Calculations on MgCrSi2O6 [C2/c] with r2SCAN+U yield a second-order elastic constant C11 of 159 GPa, a second-order elastic constant C12 of 63.8 GPa, a second-order elastic constant C13 of 73.9 GPa, a second-order elastic constant C22 of 171 GPa, a second-order elastic constant C23 of 77.0 GPa and a second-order elastic constant C33 of 305 GPa.

Calculations on C₂₀H₂₀I₃N₄O₂Re [P1̄] with r2SCAN+rVV10 yield a second-order elastic constant C11 of 18.8 GPa, a second-order elastic constant C12 of 9.9 GPa, a second-order elastic constant C13 of 4.4 GPa, a second-order elastic constant C22 of 12.5 GPa, a second-order elastic constant C23 of 7.1 GPa and a second-order elastic constant C33 of 22.3 GPa.

Calculations on C₂₈H₂₀Fe₂N₄O₂₀Sr [P1̄] with r2SCAN+rVV10 yield a second-order elastic constant C11 of 31.4 GPa, a second-order elastic constant C12 of 19.8 GPa, a second-order elastic constant C13 of 15.7 GPa, a second-order elastic constant C22 of 38.9 GPa, a second-order elastic constant C23 of 21.6 GPa and a second-order elastic constant C33 of 57.6 GPa.

Calculations on MnS₆ScY₂ [P2₁/c] with r²SCAN yield a second-order elastic constant C44 of 50.6 GPa, a second-order elastic constant C55 of 21.3 GPa, a second-order elastic constant C66 of 44.9 GPa, a second-order elastic constant C15 of 5.8 GPa, a second-order elastic constant C25 of 3.1 GPa and a second-order elastic constant C35 of 0.0 GPa.

Calculations on Ca2AgBiSe4 [P2/m] with r2SCAN+rVV10 yield a second-order elastic constant C11 of 97.5 GPa, a second-order elastic constant C12 of 36.8 GPa, a second-order elastic constant C13 of 44.8 GPa, a second-order elastic constant C22 of 99.1 GPa, a second-order elastic constant C23 of 41.1 GPa and a second-order elastic constant C33 of 85.9 GPa.

Calculations on AlGd₂Ge₂ [C2/c] with r²SCAN yield a second-order elastic constant C11 of 134 GPa, a second-order elastic constant C12 of 44.5 GPa, a second-order elastic constant C13 of 43.8 GPa, a second-order elastic constant C22 of 177 GPa, a second-order elastic constant C23 of 43.4 GPa and a second-order elastic constant C33 of 170 GPa.

Calculations on Y6PtAs2Se3 [C2/m] with r²SCAN yield a second-order elastic constant C11 of 152 GPa, a second-order elastic constant C12 of 31.6 GPa, a second-order elastic constant C13 of 35.0 GPa, a second-order elastic constant C22 of 140 GPa, a second-order elastic constant C23 of 66.3 GPa and a second-order elastic constant C33 of 131 GPa.

With r²SCAN, we obtain for GaInMgZr [Pmmm] a second-order elastic constant C44 of 61.1 GPa, a second-order elastic constant C55 of 61.1 GPa and a second-order elastic constant C66 of 57.9 GPa.

With r²SCAN, we obtain for Al₂InZn₂ [I4/mmm] a second-order elastic constant C11 of 121 GPa, a second-order elastic constant C12 of 59.1 GPa, a second-order elastic constant C13 of 23.9 GPa, a second-order elastic constant C33 of 155 GPa, a second-order elastic constant C44 of 39.3 GPa and a second-order elastic constant C66 of 22.4 GPa.

With r²SCAN, we obtain for I₂O₆Sr [P1̄] a second-order elastic constant C11 of 64.3 GPa, a second-order elastic constant C12 of 22.2 GPa, a second-order elastic constant C13 of 23.4 GPa, a second-order elastic constant C22 of 68.6 GPa, a second-order elastic constant C23 of 18.6 GPa and a second-order elastic constant C33 of 79.8 GPa.

Calculations on TaNbS4 [Pm] with r2SCAN+rVV10 yield a second-order elastic constant C46 of 2.8 GPa.

Calculations on Ba3Zn2In3 [Cmcm] with r²SCAN yield a second-order elastic constant C11 of 51.6 GPa, a second-order elastic constant C12 of 25.1 GPa, a second-order elastic constant C13 of 12.2 GPa, a second-order elastic constant C22 of 44.6 GPa, a second-order elastic constant C23 of 16.4 GPa and a second-order elastic constant C33 of 65.5 GPa.

With r²SCAN, we obtain for CGaLaRu₂ [Cmcm] a second-order elastic constant C44 of 40.8 GPa, a second-order elastic constant C55 of 80.6 GPa and a second-order elastic constant C66 of 54.4 GPa.

With r²SCAN, we obtain for Au₇Gd₃Sn₃ [P6₃/m] a second-order elastic constant C11 of 131 GPa, a second-order elastic constant C12 of 99.2 GPa, a second-order elastic constant C13 of 64.8 GPa, a second-order elastic constant C33 of 126 GPa and a second-order elastic constant C44 of 29.0 GPa.

With r²SCAN, we obtain for Nb₃Te₄ [C2/m] a second-order elastic constant C46 of 9.4 GPa.

Calculations on Sc3CP [Cmcm] with r²SCAN yield a second-order elastic constant C44 of 77.9 GPa, a second-order elastic constant C55 of 82.9 GPa and a second-order elastic constant C66 of 92.1 GPa.

With r²SCAN, we obtain for CaSr₂Zn₆ [P6/mmm] a second-order elastic constant C11 of 71.8 GPa, a second-order elastic constant C12 of 41.7 GPa, a second-order elastic constant C13 of 30.4 GPa, a second-order elastic constant C33 of 39.9 GPa and a second-order elastic constant C44 of 20.8 GPa.

Calculations on Ge₃Ho₃Ru₂ [Cmcm] with r²SCAN yield a second-order elastic constant C44 of 58.9 GPa, a second-order elastic constant C55 of 61.6 GPa and a second-order elastic constant C66 of 74.4 GPa.

With r2SCAN+U, we obtain for Li₂NiO₈W₂ [P1̄] a second-order elastic constant C11 of 237 GPa, a second-order elastic constant C12 of 78.0 GPa, a second-order elastic constant C13 of 74.4 GPa, a second-order elastic constant C22 of 221 GPa, a second-order elastic constant C23 of 90.5 GPa and a second-order elastic constant C33 of 209 GPa.

Calculations on AlFe₂Y [Pmma] with r²SCAN yield a second-order elastic constant C11 of 180 GPa, a second-order elastic constant C12 of 63.5 GPa, a second-order elastic constant C13 of 30.6 GPa, a second-order elastic constant C22 of 172 GPa, a second-order elastic constant C23 of 56.9 GPa and a second-order elastic constant C33 of 163 GPa.

With r2SCAN+rVV10, we obtain for CuHg2AlTe4 [Pmn21] a second-order elastic constant C11 of 73.3 GPa, a second-order elastic constant C12 of 39.4 GPa, a second-order elastic constant C13 of 30.1 GPa, a second-order elastic constant C22 of 75.2 GPa, a second-order elastic constant C23 of 31.7 GPa and a second-order elastic constant C33 of 94.5 GPa.

Calculations on La2Co4Ge3As [P4mm] with r²SCAN yield a second-order elastic constant C11 of 212 GPa, a second-order elastic constant C12 of 56.7 GPa, a second-order elastic constant C13 of 77.1 GPa, a second-order elastic constant C33 of 146 GPa, a second-order elastic constant C44 of 70.0 GPa and a second-order elastic constant C66 of 60.7 GPa.

With r²SCAN, we obtain for AuC₂SbTi₄ [P6̄m2] a second-order elastic constant C11 of 265 GPa, a second-order elastic constant C12 of 112 GPa, a second-order elastic constant C13 of 95.8 GPa, a second-order elastic constant C33 of 288 GPa and a second-order elastic constant C44 of 58.3 GPa.

With r²SCAN, we obtain for H-BLaO₃ [P2₁/m] a second-order elastic constant C46 of 9.1 GPa.